First-principles data

crystal, space group, theory, volume [Å³ per atom]
Be2SrBaSi2, P-3m1, r²SCAN, 23.0